{"compound": "ZnPdF6(0001) deposited on Si(111)", "method": "r²SCAN+rVV10 with HSE06 band edges", "ΔE_v (ZnPdF6 relative to Si) [eV]": -2.59, "ΔE_c (ZnPdF6 relative to Si) [eV]": 0.195}
{"compound": "F-43m BP(110) on Pm-3m CsHgF3(110)", "method": "r²SCAN+rVV10 with HSE06 band edges", "ΔE_v (BP relative to CsHgF3) [eV]": 1.21, "ΔE_c (BP relative to CsHgF3) [eV]": 0.827}
{"compound": "CuBr(110) deposited on InP(110)", "method": "r²SCAN+rVV10 with dielectric-dependent hybrid r²SCAN band edges", "remark": "not checked against measurements", "ΔE_v (CuBr relative to InP) [eV]": -0.25, "ΔE_c (CuBr relative to InP) [eV]": 0.89}
{"compound": "Pm-3m RbGeI3(100) on Pnma Sb2S3(100)", "method": "r²SCAN+rVV10 with HSE06 band edges", "ΔE_v (RbGeI3 relative to Sb2S3) [eV]": 1.31, "ΔE_c (RbGeI3 relative to Sb2S3) [eV]": -0.12}
{"compound": "tetragonal ZrO2(001) deposited on cubic GeTe(100)", "method": "r²SCAN+rVV10 with HSE06 band edges", "ΔE_v (ZrO2 relative to GeTe) [eV]": -4.57, "ΔE_c (ZrO2 relative to GeTe) [eV]": 0.84}
{"compound": "P42/mnm MgF2(110) on I-42m Cu2CdSnTe4(001)", "method": "r²SCAN+rVV10 with HSE06 band edges", "ΔE_v (MgF2 relative to Cu2CdSnTe4) [eV]": -6.74, "ΔE_c (MgF2 relative to Cu2CdSnTe4) [eV]": 2.38}
{"compound": "P-3m1 BaMg2As2(0001) on R-3m Bi2Te2Se(0001)", "method": "r²SCAN+rVV10 with HSE06 band edges", "ΔE_v (BaMg2As2 relative to Bi2Te2Se) [eV]": 1.01, "ΔE_c (BaMg2As2 relative to Bi2Te2Se) [eV]": 2.29}
{"compound": "AlP(110) deposited on InGaP2(112) [zincblende (110)]", "method": "HSE06", "remark": "not checked against measurements", "ΔE_v (AlP relative to InGaP2) [eV]": -0.78, "ΔE_c (AlP relative to InGaP2) [eV]": -0.31}
{"compound": "ScAuSn(100) deposited on PbTe(100)", "method": "r²SCAN+rVV10 with HSE06 band edges", "ΔE_v (ScAuSn relative to PbTe) [eV]": 1.12, "ΔE_c (ScAuSn relative to PbTe) [eV]": 0.891}
{"compound": "LaP(100) deposited on GdInO3(10-10)", "method": "r²SCAN+rVV10 with HSE06 band edges", "remark": "4f levels left out", "ΔE_v (LaP relative to GdInO3) [eV]": 2.86, "ΔE_c (LaP relative to GdInO3) [eV]": -0.603}
{"compound": "GaSe(0001) [P63/mmc] deposited on Ta3N5(001)", "method": "r²SCAN+rVV10 with HSE06 band edges", "ΔE_v (GaSe relative to Ta3N5) [eV]": -0.63, "ΔE_c (GaSe relative to Ta3N5) [eV]": -1.07}
{"compound": "ZnSe(110) deposited on YScO3(100), lattice match 2", "method": "r²SCAN+rVV10 with HSE06 band edges", "ΔE_v (ZnSe relative to YScO3) [eV]": 2.06, "ΔE_c (ZnSe relative to YScO3) [eV]": -1.90}